We ran r²SCAN+rVV10 with HSE06 band edges on substitutional phosphorus on the sulfur site in GaS (P-6m2) (Wyckoff 2i, x = 2/3, y = 1/3, z = 0.15, growth conditions giving the defect its lowest formation energy) and found that its formation energy with Fermi level at valence band top (charge 0) is 1.50 eV and its formation energy with Fermi level at valence band top (charge -1) is 2.03 eV. When Ag on Cd's site in AgCdInSe3 (Cm) (in the growth that favours it most) is calculated with r²SCAN+rVV10 with HSE06 band edges, the formation energy with Fermi level at valence band top (charge +1) is 0.62 eV, the formation energy with Fermi level at valence band top (charge 0) is 0.50 eV and the formation energy with Fermi level at valence band top (charge -1) is 0.73 eV. When a vacant beryllium site in ordered BeTe0.6Se0.4 (I-4m2) (Wyck. 2a, frac. coords. 0 0 0, most defect-favoring growth limit) is calculated with r²SCAN with HSE06 band edges (remark: further charges may be stable), the formation energy with Fermi level at valence band top (charge -1) is 2.52 eV and the formation energy with Fermi level at valence band top (charge -2) is 3.28 eV. We ran r²SCAN+rVV10 with HSE06 band edges on a vacant indium site in AgInSeS (Cc) (optimal growth conditions for forming the defect) (remark: further charges may be stable) and found that its formation energy with Fermi level at valence band top (charge +3) is 2.33 eV, its formation energy with Fermi level at valence band top (charge +2) is 2.18 eV, its formation energy with Fermi level at valence band top (charge +1) is 2.29 eV, its formation energy with Fermi level at valence band top (charge 0) is 2.46 eV, its formation energy with Fermi level at valence band top (charge -1) is 3.06 eV and its formation energy with Fermi level at valence band top (charge -2) is 3.90 eV. We ran r²SCAN+rVV10 with HSE06 band edges on a tellurium-on-zinc antisite defect in Hg2ZnTe3 (Cc) (optimal growth conditions for forming the defect) and found that its formation energy with Fermi level at valence band top (charge +2) is 1.22 eV, its formation energy with Fermi level at valence band top (charge +1) is 1.28 eV, its formation energy with Fermi level at valence band top (charge 0) is 1.63 eV, its formation energy with Fermi level at valence band top (charge -1) is 2.42 eV and its formation energy with Fermi level at valence band top (charge -2) is 3.17 eV. When Al on Si's site in Cu2MgSiSe3S (Cm) (in the growth that favours it most) is calculated with r²SCAN with HSE06 band edges, the formation energy with Fermi level at valence band top (charge 0) is 0.98 eV and the formation energy with Fermi level at valence band top (charge -1) is 1.12 eV. When substitutional chlorine on the oxygen site in double perovskite NaCa2IO6 (Wyckoff 4e, x = 0.26, y = 0.73, z = 0.43, equilibrated with the competing phases the compound would decompose into) is calculated with r²SCAN with HSE06 band edges, the formation energy with Fermi level at valence band top (charge +1) is 0.60 eV, the formation energy with Fermi level at valence band top (charge 0) is 3.77 eV and the formation energy with Fermi level at valence band top (charge -1) is 7.40 eV. We ran r²SCAN+rVV10 with HSE06 band edges on interstitial H in MgHg2CdTe4 (I-42m) (in the growth that favours it most) (remark: further charges may be stable) and found that its formation energy with Fermi level at valence band top (charge +1) is 0.95 eV and its formation energy with Fermi level at valence band top (charge -1) is 3.02 eV. When substitutional iodine on the selenium site in HfSe3 (P2_1/m) (2e site at (0.74, 0.25, 0.45), most favorable growth conditions for the defect) is calculated with r²SCAN+rVV10 with HSE06 band edges (remark: further charges may be stable), the formation energy with Fermi level at valence band top (charge +1) is 1.42 eV and the formation energy with Fermi level at valence band top (charge 0) is 2.33 eV. When Br on Se's site in La2OSeF2 (R-3m) (in the growth that favours it most) is calculated with r²SCAN with HSE06 band edges (remark: further charges may be stable), the formation energy with Fermi level at valence band top (charge +1) is -2.28 eV. We ran r²SCAN with HSE06 band edges on substitutional arsenic on the phosphorus site in β-CdP2 (Wyckoff site 8b, x = 0.19, y = 0.71, z = 0.43, growth conditions minimizing the defect formation energy) and found that its formation energy with Fermi level at valence band top (charge 0) is 0.12 eV. We ran r²SCAN with HSE06 band edges on Al on Ti's site in LiNbO3-type MgTiO3 (R3c) (in the growth that favours it most) (remark: further charges may be stable) and found that its formation energy with Fermi level at valence band top (charge 0) is 1.91 eV and its formation energy with Fermi level at valence band top (charge -1) is 3.23 eV. We ran r²SCAN with HSE06 band edges on substitutional nitrogen on the oxygen site in Zn4O(AsO4)2 (P2_1/c) (4e site at (0.28, 0.18, 0.15), most favorable growth conditions for the defect) and found that its formation energy with Fermi level at valence band top (charge +1) is 3.01 eV, its formation energy with Fermi level at valence band top (charge 0) is 4.01 eV and its formation energy with Fermi level at valence band top (charge -1) is 5.48 eV. When substitutional nitrogen on the oxygen site in titanite (CaTiSiO5) (C2/c) (Wyckoff site 8f, x = 0.1, y = 0.21, z = 0.62, optimal growth conditions for forming this defect) is calculated with r²SCAN with HSE06 band edges (remark: further charges may be stable), the formation energy with Fermi level at valence band top (charge +3) is -2.67 eV, the formation energy with Fermi level at valence band top (charge +2) is -1.50 eV, the formation energy with Fermi level at valence band top (charge +1) is 0.55 eV, the formation energy with Fermi level at valence band top (charge 0) is 2.62 eV and the formation energy with Fermi level at valence band top (charge -1) is 4.61 eV. When a vacant selenium site in ScInSe2 (R3m) (Wyck. 3a, frac. coords. 0 0 0.6, most defect-favoring growth limit) is calculated with r²SCAN+rVV10 with HSE06 band edges (remark: further charges may be stable), the formation energy with Fermi level at valence band top (charge +2) is 2.29 eV, the formation energy with Fermi level at valence band top (charge +1) is 2.67 eV and the formation energy with Fermi level at valence band top (charge 0) is 3.07 eV. We ran r²SCAN with HSE06 band edges on substitutional terbium on the strontium site in monoclinic SrNb2O6 (optimal growth conditions for forming the defect) (remark: further charges may be stable) and found that its formation energy with Fermi level at valence band top (charge +1) is -3.69 eV. We ran r²SCAN with HSE06 band edges on Se on B's site in chalcopyrite CuBSe2 (I-42d) (in the growth that favours it most) and found that its formation energy with Fermi level at valence band top (charge +2) is 2.64 eV, its formation energy with Fermi level at valence band top (charge +1) is 2.04 eV, its formation energy with Fermi level at valence band top (charge 0) is 2.51 eV, its formation energy with Fermi level at valence band top (charge -1) is 3.61 eV, its formation energy with Fermi level at valence band top (charge -2) is 5.17 eV and its formation energy with Fermi level at valence band top (charge -3) is 7.29 eV. When C on P's site in LaAs2P3 (P21/m) (site 4f at 0.38 0.59 0.02, in the growth that favours it most) is calculated with r²SCAN with HSE06 band edges, the formation energy with Fermi level at valence band top (charge 0) is 1.87 eV and the formation energy with Fermi level at valence band top (charge -1) is 1.89 eV. We ran r²SCAN+rVV10 with HSE06 band edges on a lithium interstitial in 1T-PtS2 (optimal growth conditions for forming the defect) and found that its formation energy with Fermi level at valence band top (charge +1) is -0.06 eV and its formation energy with Fermi level at valence band top (charge 0) is 1.14 eV. We ran r²SCAN+rVV10 with HSE06 band edges on substitutional nitrogen on the tellurium site in chalcopyrite AgGaTe2 (optimal growth conditions for forming the defect) and found that its formation energy with Fermi level at valence band top (charge 0) is 2.91 eV and its formation energy with Fermi level at valence band top (charge -1) is 2.94 eV. When substitutional tin on the indium site in Li4InAsO6 (C2) (optimal growth conditions for forming the defect) is calculated with r²SCAN with HSE06 band edges, the formation energy with Fermi level at valence band top (charge +1) is -2.69 eV and the formation energy with Fermi level at valence band top (charge -1) is 5.24 eV. We ran r²SCAN with HSE06 band edges on the tellurium self-interstitial in Cu2TiTe3 (C2/m) (optimal growth conditions for forming the defect) (remark: further charges may be stable) and found that its formation energy with Fermi level at valence band top (charge 0) is 2.10 eV. When substitutional fluorine on the oxygen site in La3BO3N2 (Pnma) (Wyckoff 4c, x = 0.47, y = 0.25, z = 0.11, in the chemical potential limit that most favors the defect) is calculated with r²SCAN with HSE06 band edges (remark: further charges may be stable), the formation energy with Fermi level at valence band top (charge +1) is -2.13 eV. We ran r²SCAN with HSE06 band edges on substitutional beryllium on the boron site in Ba3(BO3)As (P6_3/mmc) (optimal growth conditions for forming the defect) and found that its formation energy with Fermi level at valence band top (charge 0) is 1.08 eV and its formation energy with Fermi level at valence band top (charge -1) is 1.13 eV. We ran r²SCAN with HSE06 band edges on substitutional fluorine on the oxygen site in SrAs2O6 (P-31m) (optimal growth conditions for forming the defect) (remark: further charges may be stable) and found that its formation energy with Fermi level at valence band top (charge +1) is -2.34 eV, its formation energy with Fermi level at valence band top (charge 0) is 2.11 eV and its formation energy with Fermi level at valence band top (charge -1) is 6.49 eV. When substitutional fluorine on the oxygen site in Li2Pt(IO3)6 (P3) (Wyckoff position 3d (0.22, 0.12, 0.22), chemical potentials set by the host's decomposition products) is calculated with r²SCAN with HSE06 band edges (remark: further charges may be stable), the formation energy with Fermi level at valence band top (charge +1) is -0.96 eV. We ran r²SCAN with HSE06 band edges on substitutional magnesium on the aluminum site in ordered Ga0.5Al1.5O3 (P-1) (2i site, fractional coordinates 0.32, 0.08, 0.68, growth regime where this defect forms most readily) (remark: further charges may be stable) and found that its formation energy with Fermi level at valence band top (charge 0) is 1.87 eV and its formation energy with Fermi level at valence band top (charge -1) is 3.27 eV. We ran r²SCAN with HSE06 band edges on substitutional fluorine on the oxygen site in Sc2(SeO3)3 (P6_3/m) (12i site, fractional coordinates 0.17, 0.75, 0.58, growth regime where this defect forms most readily) and found that its formation energy with Fermi level at valence band top (charge +1) is -1.31 eV, its formation energy with Fermi level at valence band top (charge 0) is 1.39 eV and its formation energy with Fermi level at valence band top (charge -1) is 4.92 eV. We ran r²SCAN with HSE06 band edges on the tellurium self-interstitial in MgTe2O5 (Pbcn) (optimal growth conditions for forming the defect) (remark: further charges may be stable) and found that its formation energy with Fermi level at valence band top (charge -2) is 7.90 eV, its formation energy with Fermi level at valence band top (charge -3) is 10.62 eV and its formation energy with Fermi level at valence band top (charge -4) is 12.90 eV. We ran r²SCAN+rVV10 with HSE06 band edges on substitutional lanthanum on the barium site in Ba2SiSe4 (P2_1/m) (2e site at (0.21, 0.25, 0.04), most favorable growth conditions for the defect) (remark: further charges may be stable) and found that its formation energy with Fermi level at valence band top (charge +1) is -1.32 eV and its formation energy with Fermi level at valence band top (charge -1) is 3.84 eV. When N on O's site in LaTaO4 (Cmc21) (site 4a at 0 0.47 0.39, in the growth that favours it most) is calculated with r²SCAN with HSE06 band edges (remark: The perfect crystal gains by a distortion that a defect or a carrier set off in another calculation, so it is probably unstable at 0 K, and these numbers are for the undistorted form), the formation energy with Fermi level at valence band top (charge +3) is -3.72 eV, the formation energy with Fermi level at valence band top (charge +2) is -2.49 eV, the formation energy with Fermi level at valence band top (charge 0) is 2.29 eV and the formation energy with Fermi level at valence band top (charge -1) is 4.07 eV. When a germanium-on-silicon antisite defect in Be2GeSiP4 (I-4) (optimal growth conditions for forming the defect) is calculated with r²SCAN with HSE06 band edges, the formation energy with Fermi level at valence band top (charge 0) is 0.04 eV.